* Li2ZnIn2 in P4/m, no. 83, wavelength: 300, thickness: 10: r2SCAN least plasma energy over polarisations 6.91 eV, ratio of the second-greatest to the greatest of the three principal plasma energies 0.87, reflectance at 300 nm 74 %, plasmonic quality −ε1/ε2 at 300 nm 1.92, lightness L* 93, redness a* 0.00
* ZrSnTe in P4/nmm, wavelength: 633, thickness: 10: r²SCAN+rVV10 least plasma energy over polarisations 0.84 eV, reflectance at 633 nm 48 %, plasmonic quality −ε1/ε2 at 633 nm 0.00, lightness L* 75, redness a* 1, yellowness b* 0.00
* BiTe2 in P-3m1, no. 164, wavelength: 250, thickness: 10: PBEsol least plasma energy over polarisations 7.40 eV, ratio of the second-greatest to the greatest of the three principal plasma energies 0.86, reflectance at 250 nm 48 %, plasmonic quality −ε1/ε2 at 250 nm 1.14, lightness L* 94, redness a* 0.00